Q: What does r²SCAN and r²SCAN+rVV10 give for InPSeS3 (P1, no. 1)?
A: The static dielectric constant ε0 is 9.0.

Q: What does r2SCAN give for Zn2Ti3O8 (C2/m, no. 12)?
A: The static dielectric constant ε0 is 60.8.

Task: estimate the r2SCAN result for rhombohedral In2O3.
Answer: static dielectric constant ε0 12.1

Task: estimate the r²SCAN and HSE06 result for Gd3(BO3)2F3 (C2/c, no. 15).
Answer: static dielectric constant ε0 12.8

Task: estimate the r2SCAN result for Mg2ZnCd2O5 (Imm2, no. 44) (remark: doubtful).
Answer: static dielectric constant ε0 8.2

Task: estimate the r2SCAN result for Ba3Sc2O6 (I4/mmm).
Answer: static dielectric constant ε0 18.5

Task: estimate the r2SCAN result for Na2CaP4O12 (P4/nbm).
Answer: static dielectric constant ε0 6.9

Task: estimate the PBEsol result for KCaSb (P4/nmm, no. 129).
Answer: static dielectric constant ε0 13.2

Task: estimate the r2SCAN result for orthorhombic-I HfO2.
Answer: static dielectric constant ε0 20.7
In experiments on HfO2 (phase not stated), the static permittivity is 24.

Task: estimate the r2SCAN result for Ba5(BO3)3Cl (C222_1, no. 20).
Answer: static dielectric constant ε0 10.9

Q: What does r2SCAN give for RbVCl6 (R-3) (remark: doubtful)?
A: The static dielectric constant ε0 is 12.0.

Task: estimate the r²SCAN+U and HSE06 result for CoSiO3 (Pbca).
Answer: static dielectric constant ε0 7.8

Task: estimate the r2SCAN result for AgCNS (C2/c) (+3% shear strain between [010] and [100]) (remark: doubtful: it relaxed to a cell whose proportions differ from the given one's by over 8%).
Answer: static dielectric constant ε0 10.8

Q: What does r2SCAN give for BaGaTaO5 (C2/c, no. 15)?
A: The static dielectric constant ε0 is 21.8.

Task: estimate the SOGGA11 result for AlInN2 (P-4m2, no. 115) (under uniaxial strain of +3% in the [100] direction, other dimensions fixed) (remark: doubtful).
Answer: static dielectric constant ε0 11.4

Task: estimate the r2SCAN result for AgZn3InS5 (P1, no. 1).
Answer: static dielectric constant ε0 8.9